DFT results

At the PBEsol level, CrB2 (R-3m) shows a net moment of 0.00 μB/atom.